| Crystal | Space group | Method | Energy above hull (E_hull) [meV per atom] | Atomization energy per atom [eV per atom] | ρ_calc [g/cm3] | Formation enthalpy with spin-orbit coupling [eV per atom] |
|---|---|---|---|---|---|---|
| Na₂PtS₃ | C2/m | DFT-r2SCAN | 0.0 | 3.67 | 4.87 | -0.888 |